Computed values

Formula & Space group & Theory & Remark & Result \\
\hline
Ba$_{4}$SnH$_{10}$ (barium tin hydride) & I4/m & r²SCAN & - & unit-cell volume 580.7 Å³; number of atoms in the cell 30 \\
Ag2In4BiSbS4 & C222 & BEEF-vdW & - & unit-cell volume (Z = 2) 723.8 Å³ \\
CuFe$_{2}$V$_{3}$O$_{12}$ (copper iron vanadium oxide) & P$\bar{1}$ & r2SCAN+U & - & unit-cell volume 465.8 Å³; number of atoms in the cell 36; volume per atom 12.94 Å³ \\
SnGe₂SeTeS & Cm, no. 8 & r²SCAN & doubtful: it relaxed to a cell whose proportions differ from the given one's by over 8% & unit-cell volume (Z = 4) 633.4 Å³ \\
AlB$_{5}$N$_{6}$ & P3m1 & PBE+D3(BJ) & - & unit-cell volume 124.6 Å³; number of atoms in the cell 12 \\
ScTi3V4W4B8C4 & Pmm2 & r²SCAN & - & unit-cell volume 241.4 Å³; number of formula units Z 1; volume per atom 10.06 Å³ \\
ScGaAlN$_{3}$ (scandium gallium aluminum nitride) & I4mm & PBE & - & unit-cell volume (12 atoms) 120.7 Å³ \\
lutetium tantalate & Pnc2 & HSE06 & - & unit-cell volume (12 atoms) 150.2 Å³ \\
Sc$_{6}$AlN$_{7}$ (scandium aluminum nitride) & C2/m & PBEsol & - & unit-cell volume (Z = 2) 301.6 Å³ \\
MgSbSe$_{2}$I & C2/m & MACE-MPA-0 (machine-learned potential) & - & unit-cell volume (Z = 4) 578.0 Å³ \\
Ga$_{4}$CN$_{2}$O & I$\bar{4}$2m & HSE06 & - & unit-cell volume (16 atoms) 188.2 Å³ \\
A15 V$_{3}$Pd & - & PET-OMAD-S (machine-learned potential) & - & unit-cell volume 107.0 Å³; number of formula units Z 2; volume per atom 13.37 Å³ \\
PbZr$_{4}$S$_{8}$ (lead zirconium sulfide) & R$\bar{3}$m & r²SCAN & - & unit-cell volume (hexagonal axes) 979.3 Å³; number of formula units Z 3; volume per atom 25.11 Å³ \\
SrAg2Ga2 & I4/mmm & PET-MAD-S 1.6 (machine-learned potential) & doubtful: it relaxed to a cell whose proportions differ from the given one's by over 8% & unit-cell volume (10 atoms) 215.8 Å³ \\
Pd$_{6}$AlCd intermetallic & P4/mmm & PBEsol & - & unit-cell volume (8 atoms) 119.2 Å³ \\
MgCdZn$_{2}$S$_{4}$ (magnesium cadmium zinc sulfide) & Amm2 & r2SCAN+D3(BJ)-ATM & - & unit-cell volume 343.3 Å³; number of formula units Z 2 \\